{"formula": "Ag₂In₃", "sg": "P3̄m1", "xc": "PBEsol", "unit-cell volume [Å³]": 111.3, "number of formula units Z": 1}
{"formula": "TaSiC₂", "sg": "P4̄m2", "xc": "PBEsol", "unit-cell volume [Å³]": 48.89, "number of atoms in the cell": 4}
{"formula": "B1 BaO", "xc": "PBEsol", "unit-cell volume (8 atoms) [Å³]": 165.4}
{"formula": "ZnZr3", "sg": "P63/mmc", "xc": "PBEsol", "unit-cell volume [Å³]": 158.6, "number of atoms in the cell": 8}
{"formula": "WMoS₂Te₂", "sg": "P3m1", "xc": "optB86b-vdW", "unit-cell volume [Å³]": 128.8, "number of formula units Z": 1}
{"formula": "BaCaLaNbO₆", "sg": "I4̄", "xc": "r2SCAN", "unit-cell volume [Å³]": 303.5, "number of atoms in the cell": 20}
{"formula": "KNiMnOF₅", "sg": "Imm2", "xc": "r2SCAN+U", "unit-cell volume (Z = 2) [Å³]": 231.3}
{"formula": "ordered Sc₀.₅Al₀.₅N", "sg": "Pm", "xc": "PET-OMat-S (machine-learned potential)", "unit-cell volume (12 atoms) [Å³]": 120.3}
{"formula": "KLaMoO₄", "sg": "P4/nmm", "xc": "PBEsol", "unit-cell volume (Z = 2) [Å³]": 202.9, "volume per atom [Å³]": 14.49}
{"formula": "PdGa₂O₅", "sg": "P2/m", "xc": "r2SCAN", "unit-cell volume [Å³]": 350.7, "number of atoms in the cell": 32}
{"formula": "Sr₃FeCu₂O₆", "sg": "C2/m", "xc": "PBEsol", "unit-cell volume [Å³]": 312.0, "number of formula units Z": 2}
{"formula": "Rb₂CdCr₂O₈·2H₂O", "sg": "P1̄", "xc": "r2SCAN+rVV10", "unit-cell volume [Å³]": 509.2, "number of atoms in the cell": 38}
{"formula": "Mg₃Zn₂Cu", "sg": "Cmmm", "xc": "PBEsol", "unit-cell volume [Å³]": 197.1, "number of formula units Z": 2}
{"formula": "ordered Mg₀.₂₅Cd₀.₂₅Zn₀.₅O", "sg": "Amm2", "xc": "PBEsol", "unit-cell volume [Å³]": 215.4, "number of atoms in the cell": 16}
{"formula": "LiBrF6", "sg": "R-3m", "xc": "HSE06", "unit-cell volume (hexagonal axes) [Å³]": 419.8, "number of formula units Z": 3}
{"formula": "CuPt-ordered GaAlAs₂", "xc": "r2SCAN+rVV10", "unit-cell volume (hexagonal axes) [Å³]": 271.6, "number of formula units Z": 3}